Zn3SeS2 (Cc, No. 9), temperature: 300, mass of: Se, mass: 32.1 by Boltzmann equation in r2SCAN, with Se's mass set to 32.1 → relative weight of four-phonon processes in the scattering of heat-conducting phonons at 300 K after changing the mass of one atomic species (r2SCAN Boltzmann transport) 21.3 %, phonon mean free path at 50% cumulative lattice thermal conductivity at 300 K (BTE, r2SCAN, one element's mass changed) 298.7 nm, κ_L along a at 300 K (BTE, r2SCAN, one element's mass modified) 29.74 W m⁻¹ K⁻¹, κ_L along b at 300 K (r2SCAN, phonon BTE, modified mass for one element) 27.29 W m⁻¹ K⁻¹, phonon thermal conductivity in the c direction at 300 K from the BTE with r2SCAN force constants and one element assigned a different mass 29.01 W m⁻¹ K⁻¹